We ran r2SCAN on Ge3Sb4O12 in I-43d and found that its electrons per atom (filled shells, Ge 4s) is 0.5, its band centre from the valence band top (filled shells, Ge 4s) is -7.99 eV, its electrons per atom (filled shells, Ge 4p) is 1.0, its band centre from the valence band top (filled shells, Ge 4p) is -4.63 eV, its electrons per atom (filled shells, Sb 5s) is 1.6 and its band centre from the valence band top (filled shells, Sb 5s) is -5.55 eV.

When zirconolite-2M (CaZrTi2O7) is calculated with r2SCAN, the electrons per atom (filled shells, Zr 4d) is 1.7, the band centre from the valence band top (filled shells, Zr 4d) is -2.98 eV, the electrons per atom (filled shells, Ti 3d) is 1.9, the band centre from the valence band top (filled shells, Ti 3d) is -3.07 eV, the electrons per atom (filled shells, O 2p) is 5.0 and the band centre from the valence band top (filled shells, O 2p) is -2.12 eV.

When C24H26O6S2 in P-1 is calculated with r²SCAN+rVV10, the electrons per atom (filled shells, S 3p) is 2.7 and the band centre from the valence band top (filled shells, S 3p) is -4.58 eV.

When Cu6VWSe8 in F-43m is calculated with r2SCAN, the electrons per atom (filled shells, Se 4p) is 4.6 and the band centre from the valence band top (filled shells, Se 4p) is -4.42 eV.